## rhombohedral ordered Sn₀.₅Ge₀.₅Te (R3̄m)
r2SCAN+rVV10 results
unit cell volume (hexagonal axes): 725.5 Å³
number of atoms in the cell: 24

## tetragonal MgNiP (P4/nmm)
SCAN results
unit cell volume (6 atoms): 82.95 Å³

## monoclinic Cd₃HgSn₂Si₂P₈ (C2)
PBEsol results
unit cell volume: 737.5 Å³
number of atoms in the cell: 32

## CrB-type VB (Cmcm)
SevenNet-0 (machine-learned potential) results
unit cell volume (Z = 4): 72.82 Å³

## tetragonal Au₄Si (I4/m)
BEEF-vdW results
unit cell volume (Z = 2): 181.6 Å³
volume per atom: 18.16 Å³

## Ca6Si2NF (Fm-3m)
WC results
unit cell volume (40 atoms): 847.0 Å³
volume per atom: 21.18 Å³

## rhombohedral ZnSiS₃ (R3̄)
r2SCAN+D3(BJ) results
unit cell volume (hexagonal axes): 531.0 Å³
number of atoms in the cell: 30

## orthorhombic Sc₈In₂AlGa (Imm2)
PBEsol results
unit cell volume: 510.9 Å³
number of formula units Z: 2

## cubic MgZrNi₄ (F4̄3m)
AM05 results
unit cell volume: 310.8 Å³
number of atoms in the cell: 24

## monoclinic germanium dioxide (P2₁/c)
HSE06 results
unit cell volume: 382.7 Å³
number of formula units Z: 8

## tetragonal Ba₂F₂ClBr (P4mm)
PET-MAD-S 1.6 (machine-learned potential) results
unit cell volume: 147.3 Å³
number of atoms in the cell: 6

## tetragonal Cu₂GaScS₄ (I4̄2m)
r2SCAN results
unit cell volume (16 atoms): 314.8 Å³

## monoclinic Ag₂SrTa₂O₇ (C2/m)
r2SCAN results
unit cell volume: 340.8 Å³
number of formula units Z: 2

## tetragonal LuBiO₄ (P4/nbm)
HSE06+D3 results
unit cell volume (12 atoms): 147.4 Å³

## LiCaSn2 (F-43m)
PW91 results
unit cell volume (Z = 4): 425.4 Å³

## NaPb3 (Pm-3m)
PBEsol results
unit cell volume: 114.0 Å³
number of formula units Z: 1

## tetragonal Ti₂Pt₂SiGe (P4̄m2)
r2SCAN results
unit cell volume: 103.1 Å³
number of atoms in the cell: 6

## hexagonal MgNi₆As₄ (P6̄m2)
BEEF-vdW results
unit cell volume (11 atoms): 153.0 Å³

## trigonal yttrium oxyselenide (P3̄m1)
r2SCAN+rVV10 results
unit cell volume (5 atoms): 85.72 Å³
volume per atom: 17.14 Å³

## tetragonal Zn₂SnSiAs₄ (I4̄)
HSE06 results
unit cell volume: 376.7 Å³
number of formula units Z: 2

## trigonal ordered CdSe₀.₅Te₀.₅ (P3m1)
Stillinger-Weber (force field) results
unit cell volume (4 atoms): 122.9 Å³

## rhombohedral Ti₂TaMo₂ (R3̄m)
EAM (force field) results
unit cell volume (hexagonal axes, 15 atoms): 253.6 Å³

## tetragonal Cu₂MgSnTe₄ (I4̄)
r2SCAN+rVV10 results
unit cell volume (Z = 2): 472.3 Å³
volume per atom: 29.52 Å³

## orthorhombic InGaAlSb₃ (Imm2)
PET-OMAD-S+D3(BJ) (machine-learned potential) results
unit cell volume (12 atoms): 355.1 Å³